TiNiPt6 in P4/mmm; r2SCAN; number of 3d electrons per titanium atom in filled states 2.8; occupied Ti 3d band center relative to the Fermi level -3.02 eV; number of 3d electrons per nickel atom in filled states 8.7; occupied Ni 3d band center relative to the Fermi level -2.12 eV; number of 5d electrons per platinum atom in filled states 8.9; occupied Pt 5d band center relative to the Fermi level -3.71 eV
Sc3ZrN4 in Cmmm; r2SCAN; number of 3d electrons per scandium atom in filled states 1.5; occupied Sc 3d band center relative to the Fermi level -3.98 eV; number of 4d electrons per zirconium atom in filled states 2.2; occupied Zr 4d band center relative to the Fermi level -4.47 eV; number of 2p electrons per nitrogen atom in filled states 4.2; occupied N 2p band center relative to the Fermi level -4.25 eV
Sc3Te in Pnma; r2SCAN; number of 3d electrons per scandium atom in filled states 2.0; occupied Sc 3d band center relative to the Fermi level -1.15 eV; number of 5s electrons per tellurium atom in filled states 1.7; occupied Te 5s band center relative to the Fermi level -12.90 eV; number of 5p electrons per tellurium atom in filled states 4.5; occupied Te 5p band center relative to the Fermi level -4.74 eV
BiInS in Pnma; r²SCAN+rVV10; number of 6s electrons per bismuth atom in filled states 1.8; centre of gravity of the occupied Bi 6s states with respect to the top of the valence band -10.19 eV; number of 6p electrons per bismuth atom in filled states 3.1; centre of gravity of the occupied Bi 6p states with respect to the top of the valence band -1.94 eV; number of 5s electrons per indium atom in filled states 1.1; centre of gravity of the occupied In 5s states with respect to the top of the valence band -5.58 eV
NaCuZrSe2S in Cmcm; r2SCAN; number of 3d electrons per copper atom in filled states 9.7; centre of gravity of the occupied Cu 3d states with respect to the top of the valence band -2.54 eV; number of 4d electrons per zirconium atom in filled states 2.7; number of 4p electrons per selenium atom in filled states 4.8; centre of gravity of the occupied Se 4p states with respect to the top of the valence band -3.00 eV; number of 3p electrons per sulfur atom in filled states 4.9
Na3Ca2EuBiSb2 in Amm2; r²SCAN+rVV10; number of 5d electrons per europium atom in filled states 1.4; number of 4f electrons per europium atom in filled states 7.0; centre of gravity of the occupied Eu 4f states with respect to the top of the valence band -0.14 eV; number of 6s electrons per bismuth atom in filled states 1.7; centre of gravity of the occupied Bi 6s states with respect to the top of the valence band -10.68 eV; number of 6p electrons per bismuth atom in filled states 4.6
CsNpO4 in P21/c; r2SCAN; number of 2p electrons per oxygen atom in filled states 4.4; centre of gravity of the occupied O 2p states with respect to the top of the valence band -2.23 eV
LiGa2SbO6 in C2/c; r2SCAN; number of 4s electrons per gallium atom in filled states 0.5; centre of gravity of the occupied Ga 4s states with respect to the top of the valence band -5.87 eV; number of 4p electrons per gallium atom in filled states 0.8; centre of gravity of the occupied Ga 4p states with respect to the top of the valence band -3.63 eV; number of 5s electrons per antimony atom in filled states 0.7; centre of gravity of the occupied Sb 5s states with respect to the top of the valence band -8.04 eV
C9H13N5S2 in P-1; r²SCAN+rVV10; number of 2p electrons per carbon atom in filled states 2.6; centre of gravity of the occupied C 2p states with respect to the top of the valence band -5.86 eV; number of 1s electrons per hydrogen atom in filled states 0.6; centre of gravity of the occupied H 1s states with respect to the top of the valence band -6.46 eV; number of 2p electrons per nitrogen atom in filled states 3.6; centre of gravity of the occupied N 2p states with respect to the top of the valence band -5.74 eV
Li3Al2 in R-3m; r2SCAN; number of 3p electrons per aluminum atom in filled states 2.8; occupied Al 3p band center relative to the Fermi level -2.36 eV
ordered Hf0.75Ti0.25Ru in Pmmm; r2SCAN; number of 5d electrons per hafnium atom in filled states 2.9; occupied Hf 5d band center relative to the Fermi level -3.14 eV; number of 3d electrons per titanium atom in filled states 2.7; occupied Ti 3d band center relative to the Fermi level -2.62 eV; number of 4d electrons per ruthenium atom in filled states 7.4; occupied Ru 4d band center relative to the Fermi level -2.93 eV
CmIrH6 in R-3m; r2SCAN; per-atom curium 6d orbital population (occupied states) 1.8; mean energy of filled Cm 6d states referenced to the top of the valence band -3.36 eV; per-atom curium 5f orbital population (occupied states) 7.1; mean energy of filled Cm 5f states referenced to the top of the valence band -2.66 eV; number of 5d electrons per iridium atom in filled states 7.9; centre of gravity of the occupied Ir 5d states with respect to the top of the valence band -2.50 eV